Simulation summary

formula; space group; system; functional; remark; result
ordered In0.2Al0.8Sb; I-4m2, tetragonal; -0.8% equibiaxial strain in (001); DFT (r2SCAN); -; "lattice constant a 4.385 Å; lattice constant c 31.48 Å; density 4.561 g/cm³; mean distance to the nearest neighbour 2.686 Å; shortest distance from Sb to its first shell of neighbours 2.667 Å; longest distance from Sb to its first shell of neighbours 2.797 Å"
Y2Co4In3 intermetallic; P-3m1, trigonal; -; PET-OMat-S (machine-learned potential); -; "elastic constant C44 18.21 GPa; Poisson's ratio (Hill average) 0.358; longitudinal speed of sound in a polycrystal 4.071 km/s; transverse speed of sound in a polycrystal 1.914 km/s; elastic Debye temperature 245.5 K"
MAX-phase Ti2GaC; -; spin-orbit: if heavy; phonons alone in r2SCAN, at 300 K; -; "phonon-limited resistivity at 300 K in r2SCAN, with any correction for spin-orbit coupling 14.70 μΩ cm; mean free path of electrons at 300 K in r2SCAN, with any correction for spin-orbit coupling 11.7 nm"
YPS4; I41/acd, tetragonal; zirconium on the yttrium site (Zr_{Y}), Wyck. 8a, frac. coords. 0 0.25 0.38; r2SCAN with HSE06 band edges; -; "transition level above valence band (+1/0) 2.26 eV; transition level below conduction band (+1/0) 0.95 eV; transition level above valence band (0/-1) 2.55 eV; transition level below conduction band (0/-1) 0.65 eV; transition level above valence band (-1/-3) 2.89 eV; transition level below conduction band (-1/-3) 0.32 eV"
CuBr3; P-1; -; r2SCAN+rVV10; -; "states at the Fermi level per eV per atom of its element (Cu 3d) 0.16; states at the Fermi level per eV per atom of its element (Br 4p) 0.19"
Mg2GeSe4; I-42m; -; r2SCAN+rVV10; -; "rms displacement along one axis at 298 K (Mg) 0.134 Å; rms displacement along one axis at 298 K (Ge) 0.115 Å; rms displacement along one axis at 298 K (Se) 0.128 Å"
C9H12N2O3; P-1; -; r2SCAN+rVV10; -; "energy above hull 201 meV/atom; cohesive energy 4.73 eV/atom; density 1.41 g/cm³"
RbAcCoO4 (rubidium actinium cobalt oxide); P21/m, monoclinic; -; r2SCAN+U; -; "quadrupole coupling size (Co) 62.6 MHz; highest NQR line (Co) 13.4 MHz; field gradient Vzz (Ac) -24.2 ×10²¹ V/m²; field gradient's asymmetry (Ac) 0.96"
Na4Ag2BiP (sodium silver bismuth phosphide); Amm2, orthorhombic; neutral phosphorus vacancy (V_{P}), P-rich; DFT (r2SCAN); -; unrelaxed formation energy 2.60 eV
YWB4 (yttrium tungsten boride); Pbam, orthorhombic; -; HSE06 with spin–orbit coupling; -; "undoped Seebeck coefficient (300 K) 31 μV/K; undoped Seebeck coefficient (600 K) -22 μV/K; undoped Seebeck coefficient (900 K) -50 μV/K"
MoSi2(001) on a ScF3(110) substrate; -; -; r2SCAN+rVV10; this method failed a lab check: work of separation; work of separation 0.881 J/m²
SrHfNbVO8; Cm, monoclinic; -; HSE12s+SOC; -; calculated band gap 5.36 eV